First-principles data

- Hf2Ir3Zn2 (C2/m): r²SCAN absorption cross section per unit volume of a small sphere in water from 400 to 700 nm 12 μm²/μm³, absorption cross section per unit volume of a small sphere in water from 700 to 1350 nm 5.1 μm²/μm³
- Ti4C2SbAs (P-6m2): r²SCAN absorption cross section per unit volume of a small sphere in water from 400 to 700 nm 15 μm²/μm³, absorption cross section per unit volume of a small sphere in water from 700 to 1350 nm 5.4 μm²/μm³
- RhPtCu (P3m1): r²SCAN absorption cross section per unit volume of a small sphere in water from 400 to 700 nm 12 μm²/μm³, absorption cross section per unit volume of a small sphere in water from 700 to 1350 nm 2.4 μm²/μm³
- Ti2Si3 (Fmmm): r²SCAN absorption cross section per unit volume of a small sphere in water from 400 to 700 nm 12 μm²/μm³, absorption cross section per unit volume of a small sphere in water from 700 to 1350 nm 4.7 μm²/μm³
- CaLa2Pd9 (R-3m): r²SCAN absorption cross section per unit volume of a small sphere in water from 400 to 700 nm 16 μm²/μm³, absorption cross section per unit volume of a small sphere in water from 700 to 1350 nm 4.6 μm²/μm³
- Sc3PdCu2In3 (P-62m): r²SCAN absorption cross section per unit volume of a small sphere in water from 400 to 700 nm 17 μm²/μm³, absorption cross section per unit volume of a small sphere in water from 700 to 1350 nm 5.1 μm²/μm³
- Ba2Au2SnP (P-6m2): r²SCAN absorption cross section per unit volume of a small sphere in water from 400 to 700 nm 19 μm²/μm³, absorption cross section per unit volume of a small sphere in water from 700 to 1350 nm 5.9 μm²/μm³
- SrLaRu2Si2 (P4mm): r²SCAN absorption cross section per unit volume of a small sphere in water from 400 to 700 nm 17 μm²/μm³, absorption cross section per unit volume of a small sphere in water from 700 to 1350 nm 6.5 μm²/μm³
- Ca2MgPd4Sn3 (P-4m2): r²SCAN absorption cross section per unit volume of a small sphere in water from 400 to 700 nm 34 μm²/μm³, absorption cross section per unit volume of a small sphere in water from 700 to 1350 nm 5.0 μm²/μm³
- MgTi3N (Cmcm): r²SCAN absorption cross section per unit volume of a small sphere in water from 400 to 700 nm 19 μm²/μm³, absorption cross section per unit volume of a small sphere in water from 700 to 1350 nm 4.8 μm²/μm³
- Y8Ge3Se4S (R-3m): r²SCAN absorption cross section per unit volume of a small sphere in water from 400 to 700 nm 15 μm²/μm³, absorption cross section per unit volume of a small sphere in water from 700 to 1350 nm 9.4 μm²/μm³
- CaCuN (P4/mmm): r²SCAN absorption cross section per unit volume of a small sphere in water from 400 to 700 nm 12 μm²/μm³, absorption cross section per unit volume of a small sphere in water from 700 to 1350 nm 3.7 μm²/μm³
- YMg3 (Pm-3m): r²SCAN absorption cross section per unit volume of a small sphere in water from 400 to 700 nm 24 μm²/μm³, absorption cross section per unit volume of a small sphere in water from 700 to 1350 nm 5.6 μm²/μm³
- V5Cr (Cmmm): r²SCAN absorption cross section per unit volume of a small sphere in water from 400 to 700 nm 10 μm²/μm³, absorption cross section per unit volume of a small sphere in water from 700 to 1350 nm 5.3 μm²/μm³
- La2Pt5Si (Imm2): r²SCAN absorption cross section per unit volume of a small sphere in water from 400 to 700 nm 17 μm²/μm³, absorption cross section per unit volume of a small sphere in water from 700 to 1350 nm 4.7 μm²/μm³
- Ta2RhB2 (P4/mbm): r²SCAN absorption cross section per unit volume of a small sphere in water from 400 to 700 nm 11 μm²/μm³, absorption cross section per unit volume of a small sphere in water from 700 to 1350 nm 5.0 μm²/μm³
- Sr2Ni2Si (R-3m): r2SCAN+rVV10 absorption cross section per unit volume of a small sphere in water from 400 to 700 nm 33 μm²/μm³, absorption cross section per unit volume of a small sphere in water from 700 to 1350 nm 9.5 μm²/μm³
- TaMoB3 (Cmcm): r²SCAN absorption cross section per unit volume of a small sphere in water from 400 to 700 nm 15 μm²/μm³, absorption cross section per unit volume of a small sphere in water from 700 to 1350 nm 3.0 μm²/μm³
- LaNi5In7 (Imm2): r²SCAN absorption cross section per unit volume of a small sphere in water from 400 to 700 nm 13 μm²/μm³, absorption cross section per unit volume of a small sphere in water from 700 to 1350 nm 5.5 μm²/μm³
- W2NiB2 (P4/mbm): r²SCAN absorption cross section per unit volume of a small sphere in water from 400 to 700 nm 12 μm²/μm³, absorption cross section per unit volume of a small sphere in water from 700 to 1350 nm 4.2 μm²/μm³
- Ag4Zn (I4/m): r²SCAN absorption cross section per unit volume of a small sphere in water from 400 to 700 nm 36 μm²/μm³, absorption cross section per unit volume of a small sphere in water from 700 to 1350 nm 0.42 μm²/μm³
- ScPd3Sn2 (Cmmm): r²SCAN absorption cross section per unit volume of a small sphere in water from 400 to 700 nm 19 μm²/μm³, absorption cross section per unit volume of a small sphere in water from 700 to 1350 nm 4.5 μm²/μm³
- Ba2MgGa3 (Cm): r²SCAN absorption cross section per unit volume of a small sphere in water from 400 to 700 nm 13 μm²/μm³, absorption cross section per unit volume of a small sphere in water from 700 to 1350 nm 4.2 μm²/μm³
- Ti2Pt3Cu2 (C2/m): r²SCAN absorption cross section per unit volume of a small sphere in water from 400 to 700 nm 9.7 μm²/μm³, absorption cross section per unit volume of a small sphere in water from 700 to 1350 nm 4.4 μm²/μm³
- CaNi5Sn3 (Cmcm): r²SCAN absorption cross section per unit volume of a small sphere in water from 400 to 700 nm 22 μm²/μm³, absorption cross section per unit volume of a small sphere in water from 700 to 1350 nm 6.3 μm²/μm³
- Mg6IrPt2 (P-3m1): r²SCAN absorption cross section per unit volume of a small sphere in water from 400 to 700 nm 20 μm²/μm³, absorption cross section per unit volume of a small sphere in water from 700 to 1350 nm 4.4 μm²/μm³
- V7Mo3Cr2 (I4/mmm): r²SCAN absorption cross section per unit volume of a small sphere in water from 400 to 700 nm 9.4 μm²/μm³, absorption cross section per unit volume of a small sphere in water from 700 to 1350 nm 4.3 μm²/μm³
- U2Co3Si (P6_3/mmc): r²SCAN absorption cross section per unit volume of a small sphere in water from 400 to 700 nm 9.4 μm²/μm³, absorption cross section per unit volume of a small sphere in water from 700 to 1350 nm 2.7 μm²/μm³
- SrPd4Ga2 (P4_2/mnm): r²SCAN absorption cross section per unit volume of a small sphere in water from 400 to 700 nm 20 μm²/μm³, absorption cross section per unit volume of a small sphere in water from 700 to 1350 nm 5.3 μm²/μm³
- Ni2CuZn6 (P-3m1): r²SCAN absorption cross section per unit volume of a small sphere in water from 400 to 700 nm 17 μm²/μm³, absorption cross section per unit volume of a small sphere in water from 700 to 1350 nm 5.0 μm²/μm³
- HoAgSn (P63mc): r²SCAN absorption cross section per unit volume of a small sphere in water from 400 to 700 nm 13 μm²/μm³, absorption cross section per unit volume of a small sphere in water from 700 to 1350 nm 2.7 μm²/μm³
- Sc2RuCu (Fm-3m): r²SCAN absorption cross section per unit volume of a small sphere in water from 400 to 700 nm 19 μm²/μm³, absorption cross section per unit volume of a small sphere in water from 700 to 1350 nm 5.2 μm²/μm³